Computed values

| Crystal | Symmetry | System | Method | Third- to second-order force ratio F3/F2 in percent at classical thermal displacements | 4ph percentage of the scattering rate of heat-carrying modes | Percent of lattice heat conduction due to interband phonon tunneling |
|---|---|---|---|---|---|---|
| BiRhS | #198 | at 300 K | r²SCAN | 14 | 5 | 0.00 |
| Ag₂BeGeO₄ | #82 | at 300 K | r²SCAN | 18 | 32 | 16 |